Task: estimate the DFT (r2SCAN) result for the (131) surface of Mn2CuAl3 in Cmmm.
Answer: work function φ 4.53 eV

Task: estimate the DFT (r2SCAN) result for monoclinic C3 Hf1 Nb2 in C2/m.
Answer: volume per atom 11.6 A^3/atom

Task: estimate the PET-OMat-S (machine-learned potential) result for cubic As1 Ba1 Na1 in F-43m.
Answer: Hill shear modulus 9.99 GPa, Young's modulus E in the Hill approximation 26.39 GPa, elastic constant C11 46.63 GPa, elastic constant C12 13.47 GPa, elastic constant C44 7.03 GPa and polycrystalline Poisson's ratio ν (Hill average) 0.321

Q: What does DFT (r2SCAN) give for orthorhombic Ba4 In1 Ir1 O8 in Cmmm?
A: The Ir spin moment magnitude (with SOC) is 0.74 μB.

Q: What does hybrid DFT (HSE06) give for a silicon vacancy (V_Si) in wollastonite-1A (CaSiO3) (2i position, fractional coordinates 0.23, 0.55, 0.32) (remark: further charges may be stable)?
A: The transition level ε(−/2−) measured from the VBM is 3.56 eV, the transition level ε(−/2−) measured down from the CBM is 3.10 eV, the transition level ε(2−/3−) measured from the VBM is 4.87 eV, the transition level ε(2−/3−) measured down from the CBM is 1.80 eV, the transition level ε(3−/4−) measured from the VBM is 5.04 eV and the transition level ε(3−/4−) measured down from the CBM is 1.63 eV.

Q: What does r2SCAN+U give for orthorhombic Ni2 O5 Sr3 in Immm?
A: The modulus of rigidity is 76.1 GPa, the tensile modulus is 189 GPa, the lateral contraction ratio ν is 0.24, the density ρ is 5.64 g cm⁻³, the incompressibility K is 120 GPa and the universal anisotropy index A^U is 0.37.

Q: What does DFT (r2SCAN) give for monoclinic O1 P2 S3 Sc6 in C2/m?
A: The volume per atom is 17.1 A^3/atom.

Q: What does HSE06+D3 give for CdI2-type SnSe2 (+3.38% shear, axes [11-20] and [0001]) (remark: without LO-TO splitting)?
A: The ω_max(Γ) is 259 cm-1.

Q: What does DFT (r2SCAN) give for orthorhombic Al3 In2 P4 Sb1 in Imm2?
A: The reciprocal of the direction-averaged inverse hole effective mass is 0.347 m0, the Hill shear modulus is 40.19 GPa, the Young's modulus E in the Hill approximation is 102.0 GPa, the polycrystalline Poisson's ratio ν (Hill average) is 0.268 and the empirical-model Hv is 6.069 GPa.

Q: What does r2SCAN+U give for triclinic Co1 O9 P3 in P-1?
A: The average Bader volume of Co is 7.7 Å3, the average Bader volume of P is 2.8 Å3 and the average Bader volume of O is 15.4 Å3.

Task: estimate the DFT (r2SCAN) result for hexagonal N6 W5 in P6_3/mcm.
Answer: DOS at the Fermi level (SOC included) 0.07 per eV per atom and spin-orbit-corrected cohesive energy E_coh 6.55 eV per atom

Q: What does DFT (r2SCAN) give for tetragonal Co1 Hf2 Zn1 in P4/mmm?
A: The ε′(633 nm) is 8.0 and the imaginary permittivity ε″ at 633 nm is 23.

Q: What does DFT (r2SCAN) give for orthorhombic La2 Pd3 Zn2 in Cmcm?
A: The unscreened free-carrier plasma energy ħω_p is 3.22 eV, the smallest principal value of unscreened ħω_p is 2.97 eV, the lowest bulk plasmon energy is 10.96 eV, the localized surface plasmon resonance quality factor −ε1/ε2 at 633 nm is 0.24, the solar absorptance of an opaque sample is 41 % and the visible light transmission (VLT) through a 10 nm film is 32 %.

Task: estimate the PBEsol, at the ground state's structure result for scheelite LaNbO4.
Answer: predicted Ce³⁺ 5d level position below the host CBM 0.13 eV

Task: estimate the DFT (r2SCAN) result for hexagonal Co1 Zn5 in P-62m.
Answer: volume per atom 13.1 A^3/atom

Task: estimate the DFT (r2SCAN) result for a random alloy of Hf2Ge0.5Ni0.5 in I4/mcm.
Answer: alloy mixing energy E_mix 38.9 meV per atom, enthalpic interaction parameter 0.467 eV per shared site, net spin magnetic moment per atom 0.00 Bohr magnetons per atom, density ρ 12.58 g cm⁻³ and volume expansion relative to Vegard's rule 0.8 %

Task: estimate the r2SCAN+SOC result for holes in trigonal As4 Si1 Te7 in P-3m1 (remark: The undoped crystal's own electrons and holes change the coefficient by 10 μV/K or more up to 10¹⁹ per cm³ at 300 K, up to 10²⁰ at 600 K and up to 10²⁰ at 900 K, and the second set's often at heavier doping and lower temperature too. Those values, of which some even have their sign reversed, hang on the gap, and on giving electrons and holes the same relaxation time. r2SCAN usually makes a gap too narrow. HSE06 gives these bands a gap of 0.17 eV).
Answer: absolute Seebeck coefficient S(T = 300 K) at doping level N = 1e+19 cm⁻³ 214 μV K⁻¹ and absolute Seebeck coefficient S(T = 300 K) at doping level N = 1e+20 cm⁻³ 148 μV K⁻¹

Q: What does DFT (r2SCAN) give for Mg3HgS4 in Cmmm?
A: The unit-cell parameter a is 7.503 Å, the b-axis lattice constant is 10.59 Å, the lattice parameter c is 3.749 Å, the density ρ is 4.479 g cm⁻³ and the nearest-neighbor distance averaged over all atoms is 2.616 Å.

Task: estimate the DFT (r2SCAN) result for cubic NbC.
Answer: density ρ 7.745 g cm⁻³, nearest-neighbor distance averaged over all atoms 2.241 Å, unit-cell parameter a 4.481 Å and average Nb-site bond length (6 nearest neighbors) 2.241 Å
Experiment gives it a density of 7.78 g/cm³ (theoretical density) and a = 4.47 Å (fcc, 298 K).

Q: What does r2SCAN+rVV10 give for tetragonal As2 Ca2 K1 Rb1 in P4mm?
A: The ab-plane effective electron mass is 0.24 m0 and the conduction-band effective mass along c is 0.37 m0.

Q: What does r2SCAN+rVV10 give for orthorhombic Bi1 Mg5 Sb2 in Immm?
A: The ε′(633 nm) is 6.6 and the imaginary permittivity ε″ at 633 nm is 16.

Task: estimate the HSE06+D3 result for a sheet of hexagonal S2 Ti1 in P6_3mc (3 ML) (remark: doubtful).
Answer: conduction band minimum below the vacuum level 5.63 eV

Task: estimate the r2SCAN+rVV10 result for Fm-3m VN(100) on Pm-3m NiAl(110).
Answer: work of separation W_sep 1.77 J/m^2, shortest nearest-neighbour distance across the interface 1.93 Å and Φ(VN) − Φ(NiAl) -1.15 eV

Task: estimate the DFT (r2SCAN) result for monoclinic Al9 Ba2 Ni3 in C2/c.
Answer: Ba 5d projected DOS at the Fermi level (states/eV per Ba atom) 0.46, Ni 3d projected DOS at the Fermi level (states/eV per Ni atom) 0.20 and Al 3p projected DOS at the Fermi level (states/eV per Al atom) 0.18

Q: What does r2SCAN+rVV10 give for orthorhombic Fe1 Ta4 Te4 in Pbam?
A: The DOS at the Fermi level is 0.25 per eV per atom.

Q: What does DFT (r2SCAN) give for triclinic Cs1 Hg1(010) in P-1 (top layer Hg, then Cs)?
A: The γ_surf is 0.22 J/m^2.

Q: What does DFT (r2SCAN) give for cubic Ir2 O7 Sr2 in Fd-3m?
A: The DOS at the Fermi level is 0.55 per eV per atom.

Q: What does DFT (PBEsol) give for rhombohedral Al1 As2 Ga2 Sb5 in R3m?
A: The frequency of the lowest Γ-point optical mode (negative values denote imaginary frequencies) is 33.22 cm-1.

Q: What does DFT (r2SCAN) give for Ti2IrPt in Cmmm?
A: The DOS at the Fermi level is 0.70 per eV per atom.

Task: estimate the r2SCAN+rVV10 result for BaPb3Cl8 in I4/mmm.
Answer: ab-plane effective electron mass 0.36 m0 and conduction-band effective mass along c 1.0 m0

Task: estimate the DFT (r2SCAN) result for monoclinic Ag2 S2 Se2 Si1 Sr1 in C2.
Answer: electron effective mass in a direction tilted 5 degrees from the c axis 0.18 m0, conduction-band effective mass along b 0.28 m0 and effective mass of electrons at an angle of 5° to the normal of the (100) plane 0.43 m0

Task: estimate the r2SCAN+rVV10 result for monoclinic Cd3 Mg2 S1 Te4 in Cm (remark: doubtful: it includes the strain energy of another functional's geometry).
Answer: enthalpy of formation -0.78 eV per atom